crystal & symmetry & functional & remark & result \\
\hline
Te$_2$SeO$_7$ & Pmn2$_1$, #31 & r2SCAN+rVV10 and r2SCAN & signs depend on the cell's orientation & piezoelectric strain coefficient (d15) 13.1 pC/N; piezoelectric strain coefficient (d24) 1.2 pC/N; piezoelectric strain coefficient (d31) 5.5 pC/N; piezoelectric strain coefficient (d32) 3.5 pC/N; piezoelectric strain coefficient (d33) 9.7 pC/N \\
ordered Mg$_{0.5}$Hg$_{0.5}$Se & Pna2$_1$, #33 & r2SCAN+rVV10 and r2SCAN & signs depend on the cell's orientation & piezoelectric strain coefficient (d15) -18.7 pC/N; piezoelectric strain coefficient (d24) -16.3 pC/N; piezoelectric strain coefficient (d31) -5.1 pC/N; piezoelectric strain coefficient (d32) -4.1 pC/N; piezoelectric strain coefficient (d33) 8.1 pC/N \\
Zn$_2$SiTe$_4$ & I$\bar{4}$2m, #121 & r2SCAN+rVV10 and r2SCAN & signs depend on the cell's orientation & piezoelectric strain coefficient (d14) -1.6 pC/N; piezoelectric strain coefficient (d36) -3.4 pC/N \\
TiP$_2$S$_6$ & R3, #146 & r2SCAN+rVV10 and r2SCAN & signs depend on the cell's orientation & piezoelectric strain coefficient (d11) -0.2 pC/N; piezoelectric strain coefficient (d14) 6.2 pC/N; piezoelectric strain coefficient (d15) 5.8 pC/N; piezoelectric strain coefficient (d22) 0.1 pC/N; piezoelectric strain coefficient (d31) -0.1 pC/N; piezoelectric strain coefficient (d33) 0.5 pC/N \\